Calculated properties

We ran r²SCAN on tetragonal RuWO4 in P-421m and found that its unit cell volume is 130.0 Å³ and its number of formula units Z is 2. We ran PET-OMat-S (machine-learned potential) on tetragonal AuCu3 in I4/mmm and found that its unit cell volume is 107.2 Å³ and its number of formula units Z is 2.